Computed values

compound	symmetry	case	method	result
orthorhombic AlAs$_3$Ga$_3$P	Pmm2	+0.75% uniaxial strain along [010]	DD-r2SCANH	calculated smallest direct gap 1.867 eV
rhombohedral GaInSTe	R3m	-	HISS	calculated smallest direct gap 1.668 eV; hole mass (harmonic mean over directions) 0.327 m_e
trigonal Ba$_3$NbO$_9$SrTa	P3m1	+3% biaxial strain in the (0001) plane, other dimensions held	HSE	calculated smallest direct gap 4.571 eV; energy relative to the unstrained cell 21.09 meV/atom; mean in-plane stress, positive in tension 7.008 GPa
tetragonal Al$_3$AuIn$_2$Se$_8$	P$\bar{4}$	-	HLE16	calculated smallest direct gap 1.419 eV